According to r2SCAN with HSE06 band edges, the zirconium disilicide/CdZnTe2 (001) interface (remark: this method failed a lab check: a barrier's change between two contacts on one III–V crystal; this method failed a lab check: a barrier's change between two nitrides or other such compounds on Si or Ge) has a ΦBn of 0.71 eV and a ΦBp of 0.76 eV.
At the r2SCAN with HSE06 band edges level, the Ta2AlC/AlGaN2 (10-10) interface (remark: this method failed its lab check) shows a ΦBn of 1.95 eV and a ΦBp of 2.23 eV.
According to HSE06, C49-TiSi2(131)/Si(111):C_Si, interface site (1.3×10¹⁴ per cm²) (remark: another sort of site lies lower; an idealized interface; the same calculation in r2SCAN failed its lab check) has an n-type Schottky barrier height of 0.84 eV and a SBH for holes of 0.31 eV.
According to r2SCAN with hybrid band edges, an a-Ga0.8Tm0.2O1.5 gate dielectric on gallium nitride (remark: a learned potential made the glass; this method failed a lab check: barrier for electrons; 4f levels left out) has a ΔEc (insulator relative to the semiconductor) of 0.668 eV.